First-principles data

With PBEsol, we obtain for Sr4Zn4BiAs3F4 (I4mm) a conventional cell volume (32 atoms) of 626.0 Å³.
Calculations on TaSiGe (P3212) with BEEF-vdW yield a cell volume (9 atoms) of 139.4 Å³.
With vdW-DF3-opt2, we obtain for trigonal Au1 Cd1 La1 Sb2 (P3m1) a volume of the conventional unit cell of 148.0 Å³ and a number of formula units Z of 1.
With PET-OMAD-S+D3(BJ) (machine-learned potential), we obtain for trigonal Cd1 Cl2 (P-3m1) a unit cell volume of 69.81 Å³ and a number of formula units Z of 1.
With rev-vdW-DF2, we obtain for TaVN2 (P-6) a cell volume V of 123.6 Å³ and a number of formula units Z of 3.
Calculations on Ba8PdAu4 (R-3m) with r2SCAN yield a cell volume V (hexagonal axes, 39 atoms) of 1748 Å³ and a volume per atom of 44.81 Å³.
With MS2, we obtain for tetragonal Co3 Cu1 (P4/mmm) a unit cell volume (4 atoms) of 43.81 Å³.
With rMS-RPBEl, we obtain for trigonal C6 Nb1 Ta4 V1 (P3m1) a cell volume of 129.4 Å³, a number of atoms in the cell of 12 and a volume per atom of 10.79 Å³.
Calculations on tetragonal Fe5 Si4 W1 (P4/mmm) with BLYP yield a volume of the unit cell (10 atoms) of 115.1 Å³.
Calculations on rhombohedral Al1 In4 P5 (R3m) with GFN1-xTB (tight binding) yield a unit cell volume (hexagonal axes) of 762.7 Å³, a number of formula units Z of 3 and a volume per atom of 25.42 Å³.
With r2SCAN, we obtain for orthorhombic Ge1 Hf1 Ni1 (Pnma) a cell volume of 180.9 Å³, a number of formula units Z of 4 and a volume per atom of 15.07 Å³.
Calculations on Cs2NaAsBr2Cl4 (I4/mmm) with MACE-MPA-0 (machine-learned potential) yield a unit cell volume of 648.4 Å³ and a number of atoms in the cell of 20.
Calculations on theta-Al2O3 (C2/m) with CHGNet 0.3.0 (machine-learned potential) yield a unit cell volume (Z = 4) of 193.2 Å³ and a volume per atom of 9.661 Å³.
With HSE06, we obtain for In4PAsSb2 (Amm2) a unit-cell volume of 492.3 Å³, a number of formula units Z of 2 and a volume per atom of 30.77 Å³.
Calculations on ScHO2 (P21/m) with rev-vdW-DF2 yield a cell volume V of 72.13 Å³ and a number of formula units Z of 2.
With PBEsol, we obtain for tetragonal La1 N2 O1 Ta1 (P4mm) a unit cell volume (Z = 1) of 66.78 Å³ and a volume per atom of 13.36 Å³.
With PBEsol, we obtain for trigonal As5 K3 O9 (P31m) a unit cell volume of 339.6 Å³ and a number of atoms in the cell of 17.
Calculations on tetragonal In15 Mg4 Sn1 (P4/mmm) with r2SCAN yield a unit cell volume of 495.6 Å³, a number of atoms in the cell of 20 and a volume per atom of 24.78 Å³.
Calculations on tetragonal Ga1 Li3 Pd2 (I41/amd) with r2SCAN yield a conventional cell volume of 331.4 Å³, a number of formula units Z of 4 and a volume per atom of 13.81 Å³.
Calculations on orthorhombic As1 P1 Ta2 (Amm2) with PET-OMAD-S (machine-learned potential) yield a unit cell volume of 390.5 Å³ and a number of formula units Z of 6.
Calculations on cubic Na2 Se1 (Pn-3m) with AM05 yield a cell volume of 247.2 Å³ and a number of formula units Z of 2.
With r2SCAN, we obtain for SrCu2Sn (R-3m) a unit-cell volume (hexagonal axes) of 274.0 Å³, a number of atoms in the cell of 12 and a volume per atom of 22.83 Å³.
With r2SCAN, we obtain for Ga3AlN2SbP (Cm) a unit cell volume (16 atoms) of 268.7 Å³.
Calculations on orthorhombic Cl1 Tl1 (Cmcm) with r2SCAN+rVV10 yield a unit-cell volume (Z = 8) of 487.5 Å³.